First-principles data

## amorphous SiC (atomic ratio Si:C = 40:60, 2.815 g/cm3)
r²SCAN+rVV10 results
remark: a learned potential made the glass; this method failed its lab check; its conductivities tend to be low
thermal conductivity at 100 K from Allen-Feldman theory: 0.533 W/m-K
thermal conductivity at 150 K from Allen-Feldman theory: 0.858 W/m-K
thermal conductivity at 200 K from Allen-Feldman theory: 1.09 W/m-K
thermal conductivity at 250 K from Allen-Feldman theory: 1.25 W/m-K
thermal conductivity at 400 K from Allen-Feldman theory: 1.49 W/m-K
thermal conductivity at 500 K from Allen-Feldman theory: 1.56 W/m-K

## U2NpZrN4 (uranium neptunium zirconium nitride) (space group P2/m)
r2SCAN results
average QTAIM atomic volume of U: 17.6 Å3
average QTAIM atomic volume of Np: 17.5 Å3
average QTAIM atomic volume of Zr: 12.0 Å3
average QTAIM atomic volume of N: 12.0 Å3

## Zr2IrNi3Si4 (space group P-4m2)
r²SCAN+rVV10 results
density of electronic states g(E) within roughly 0.2 eV on either side of the Fermi level: 0.351 states/eV per atom

## CaPt3P (space group P4/nmm)
r2SCAN results
per-axis rms displacement of Ca atoms from equilibrium at 0 K: 0.054 Å
per-axis rms displacement of Pt atoms from equilibrium at 0 K: 0.033 Å
per-axis rms displacement of P atoms from equilibrium at 0 K: 0.044 Å